ZnAgMn6C2 in P4/mmm; PBEsol; unit-cell volume 114.6 Å³; number of atoms in the cell 10; volume per atom 11.46 Å³